First-principles data

r2SCAN+rVV10 shifted to the HSE06 gap run on BaHgGa2Cl8 (space group R-3) finished: refractive index at long wavelengths = 1.78, electronic permittivity = 3.17, refractive index at 589 nm = 1.82, birefringence at long wavelengths = 0.024, birefringence at 589 nm = 0.027, Abbe number = 30
r2SCAN+rVV10 shifted to the HSE06 gap run on Na2AuTeI6 (space group #1) finished: refractive index at long wavelengths = 3.06, electronic permittivity = 9.37, refractive index at 589 nm = 3.12, birefringence at long wavelengths = 0.633, birefringence at 589 nm = 1.953, onset of direct absorption at 1 per μm = 0.72 eV
r2SCAN shifted to the HSE06 gap run on CuAlSeS (space group #24) finished: refractive index at long wavelengths = 2.45, electronic permittivity = 6.00, refractive index at 589 nm = 2.59, birefringence at long wavelengths = 0.007, birefringence at 589 nm = 0.004, onset of direct absorption at 1 per μm = 2.78 eV
r2SCAN shifted to the HSE06 gap run on pyrochlore Lu2Ge2O7 (space group Fd-3m) finished: refractive index at long wavelengths = 1.97, electronic permittivity = 3.88, refractive index at 589 nm = 2.00, Abbe number = 52, onset of direct absorption at 1 per μm = 5.56 eV, calculated onset above band gap = 0.27 eV
r2SCAN shifted to the HSE06 gap run on BaSrPdO3 (space group Imm2) finished: refractive index at long wavelengths = 2.19, electronic permittivity = 4.80, refractive index at 589 nm = 2.31, birefringence at long wavelengths = 0.238, birefringence at 589 nm = 0.343, onset of direct absorption at 1 per μm = 2.67 eV
r2SCAN+rVV10 shifted to the HSE06 gap run on AuS2Br2 (space group #2) finished: refractive index at long wavelengths = 2.87, electronic permittivity = 8.23, birefringence at long wavelengths = 1.636, birefringence at 589 nm = 1.275, onset of direct absorption at 1 per μm = 1.31 eV
r2SCAN+U shifted to the HSE06 gap run on Ca8Zn3CoSi8O28 (space group #81) finished: refractive index at long wavelengths = 1.68, electronic permittivity = 2.83, refractive index at 589 nm = 1.70, birefringence at long wavelengths = 0.006, birefringence at 589 nm = 0.005, Abbe number = 56
r2SCAN shifted to the HSE06 gap run on CaHf15O31 (space group #1) finished: refractive index at long wavelengths = 2.08, electronic permittivity = 4.32, refractive index at 589 nm = 2.11, birefringence at long wavelengths = 0.042, birefringence at 589 nm = 0.046, Abbe number = 47
r2SCAN shifted to the HSE06 gap run on Sb2O2(Se2O5)(SeO3)2 (space group #7) finished: refractive index at long wavelengths = 1.94, electronic permittivity = 3.78, refractive index at 589 nm = 1.99, birefringence at long wavelengths = 0.062, birefringence at 589 nm = 0.071, Abbe number = 27
r2SCAN shifted to the HSE06 gap run on RbKGa2H8 (space group #148) finished: refractive index at long wavelengths = 1.61, electronic permittivity = 2.58, refractive index at 589 nm = 1.63, birefringence at long wavelengths = 0.005, birefringence at 589 nm = 0.005, Abbe number = 32
r2SCAN+rVV10 shifted to the HSE06 gap run on CaBiS2F (space group #129) finished: refractive index at long wavelengths = 3.33, electronic permittivity = 11.1, refractive index at 589 nm = 3.80, birefringence at long wavelengths = 1.100, birefringence at 589 nm = 1.486, onset of direct absorption at 1 per μm = 1.11 eV
r2SCAN shifted to the HSE06 gap run on Ba3Zn5In2O11 (space group #216) finished: refractive index at long wavelengths = 1.95, electronic permittivity = 3.81, refractive index at 589 nm = 2.00, Abbe number = 25, onset of direct absorption at 1 per μm = 3.42 eV, calculated onset above band gap = 0.02 eV
r2SCAN shifted to the HSE06 gap + spin-orbit coupling run on Cs2Bi2SnS6 (space group #12) finished: refractive index at long wavelengths = 2.67, electronic permittivity = 7.11, refractive index at 589 nm = 3.19, birefringence at long wavelengths = 0.285, birefringence at 589 nm = 0.613, onset of direct absorption at 1 per μm = 2.12 eV
r2SCAN shifted to the HSE06 gap run on Li2RaSiS4 (space group I-42m) finished: refractive index at long wavelengths = 2.07, electronic permittivity = 4.30, refractive index at 589 nm = 2.14, birefringence at long wavelengths = 0.000, birefringence at 589 nm = 0.001, Abbe number = 25
r2SCAN+rVV10 shifted to the HSE06 gap run on C26H20CoN10S2 (space group #12) finished: refractive index at long wavelengths = 1.77, electronic permittivity = 3.14, refractive index at 589 nm = 1.80, birefringence at long wavelengths = 0.274, birefringence at 589 nm = 0.295, Abbe number = 33
r2SCAN shifted to the HSE06 gap run on Na2Pb2MgO6 (space group #12) finished: refractive index at long wavelengths = 1.96, electronic permittivity = 3.86, refractive index at 589 nm = 2.05, birefringence at long wavelengths = 0.149, birefringence at 589 nm = 0.165, Abbe number = 14